{"formula": "Cs₁₀Mg₇Zn₃As₁₀", "sg": "C222, #21", "xc": "DFT (r2SCAN)", "magnetic moment per formula unit [μB]": 0.00}
{"formula": "Sr3VO5", "sg": "I-42d", "xc": "r2SCAN+U", "remark": "the magnetic order is undecided", "magnetic moment [μB/formula unit]": 1.00}
{"formula": "BaZrTe3", "sg": "Pnma", "xc": "r2SCAN+rVV10", "magnetic moment [μB/formula unit]": 0.00}
{"formula": "K₃Ce₃CrS₈", "sg": "R3̄m, #166", "xc": "r2SCAN+rVV10", "net magnetic moment per formula unit [μB]": 5.00}
{"formula": "LuNiO3", "sg": "R3", "xc": "r2SCAN+U", "net moment per formula unit [μB]": 1.0}
{"formula": "LuWO₄", "sg": "P1̄, #2", "xc": "DFT (r2SCAN)", "magnetic moment [μB/formula unit]": 0.00}
{"formula": "NpZrO4", "sg": "I41/amd", "xc": "hybrid DFT (HSE06)", "net moment per formula unit [μB]": 0.00}
{"formula": "OsTlCl₆", "sg": "R3̄m, #166", "xc": "DFT (PBEsol)", "total spin moment [μB/formula unit]": 0.00}
{"formula": "HfCr₄Ga₃", "sg": "P4/mmm, #123", "xc": "DFT (PBEsol)", "remark": "another spin order may be lower", "net magnetic moment [μB per formula unit]": 9.18}
{"formula": "KClO4", "sg": "P6222", "xc": "DFT (PBE)", "magnetic moment per formula unit [μB]": 0.00}
{"formula": "Zr₆Al₆C₉Sb₂", "sg": "R3̄m, #166", "xc": "r2SCAN+rVV10", "net magnetic moment per formula unit [μB]": 0.00}
{"formula": "Y₃CSe₂", "sg": "P3̄m1, #164", "xc": "rev-vdW-DF2", "net magnetic moment [μB per formula unit]": 0.00}